Simulation summary

Task: estimate the DFT-PBEsol result for CsYZnSe3 in Cmcm.
Answer: cell volume V (Z = 4) 700.1 Å³

Q: What does DFT-HSE06 give for Na₂MgC₂O₆ in No. 148?
A: The unit cell volume (hexagonal axes) is 347.2 Å³, the number of atoms in the cell is 33 and the volume per atom is 10.52 Å³.